[r2SCAN+rVV10] KOCN [Ima2]: total magnetic moment = 0.00 μB/formula unit
[r²SCAN] Ni3PtFe2Mn2 [I4mm] (remark: doubtful: it relaxed to a cell whose proportions differ from the given one's by over 8%; another spin order may be lower): total magnetic moment = 16.14 μB/formula unit